When Mn2Ca2Si3O12 (space group I4_1/acd) is calculated with r2SCAN+U, the mean Bader charge on calcium atoms is 1.61 e, the mean Bader charge on manganese atoms is 2.10 e, the mean Bader charge on silicon atoms is 3.30 e and the mean Bader charge on oxygen atoms is -1.45 e.